Calculated properties

Formula	Symmetry	System	Method	Remark	Result
monoclinic Mo2SnSe6	Cm	neutral selenium-on-molybdenum antisite (site 2 of 2), cell size N_atoms = 27	r2SCAN+rVV10	doubtful: the cells may differ in a second way, such as a distortion that only some of them made, so their differences needn't come from the stated change	density of states within about 0.4 eV of the Fermi energy 0.281 states/eV per atom
orthorhombic Y3SiTe2	Immm	-	PBEsol + spin-orbit coupling	-	critical temperature T_c (Coulomb pseudopotential μ* = 0.10) 0.00 K; critical temperature T_c (Coulomb pseudopotential μ* = 0.16) 0.00 K
tetragonal SrRuO4	I41/amd	-	r2SCAN	-	magnetic moment 0.00 μ_B/atom
tetragonal Y5RhZn4	P4/mmm	-	r2SCAN	-	interband imaginary permittivity ε″ at 0.5 eV 30; interband imaginary permittivity ε″ at 0.75 eV 19; interband imaginary permittivity ε″ at 1 eV 19; interband imaginary permittivity ε″ at 1.25 eV 17; interband imaginary permittivity ε″ at 1.5 eV 21; interband imaginary permittivity ε″ at 2 eV 14